DFT results

Crystal & Symmetry & System & experiment & Theory & Remark & Result \\
\hline
ZnNiO$_{2}$ & R$\bar{3}$m, #166 & at 300 K & - & r²SCAN+U & - & frequency below which heat is carried in 100 nm grains (50%) 127 cm-1; frequency below which heat is carried in 100 nm grains (90%) 289 cm-1 \\
Zn$_{2}$Mn$_{3}$O$_{8}$ & C2/m, #12 & - & - & r²SCAN+U & without LO-TO splitting & top optical phonon 721 cm⁻¹ \\
Zr$_{3}$Al$_{2}$O & P4$_{1}$32, #213 & O-site Cl, 1 in 4 & - & OFR2 & - & density of states within about 0.4 eV of the Fermi level 0.461 states/eV per atom \\
NaRa$_{2}$ReO$_{6}$ & Fm$\bar{3}$m, #225 & - & - & DFT (r2SCAN) & - & r2SCAN gap without the coupling 2.41 eV \\
ordered Mg$_{0.5}$Hg$_{0.5}$O & R$\bar{3}$m, #166 & - & - & DFT (r2SCAN) & no self-trapped carrier was found & electron self-trapping energy 0.00 eV \\
GdSi$_{2}$ on a Si(110) substrate & - & - & GdSi2 on Si: Schottky barrier for electrons 0.37 eV (n-type Si, polycrystalline metal, I-V), Schottky barrier for holes 0.71 eV (p-type) & r²SCAN with HSE06 band edges & this method failed its lab check; 4f levels left out & electron barrier 0.76 eV; hole barrier 0.35 eV \\
Li8TaNb7O24 & R3 & - & - & DFT (r2SCAN) & - & rms displacement along one axis at 0 K (Li) 0.089 Å; rms displacement along one axis at 0 K (Ta) 0.028 Å; rms displacement along one axis at 0 K (Nb) 0.032 Å; rms displacement along one axis at 0 K (O) 0.056 Å \\
ordered WTe$_{0.5}$Se$_{1.5}$ & Pm, #6 & - & - & r²SCAN+rVV10 & - & states at the Fermi level 0.081 per eV per atom \\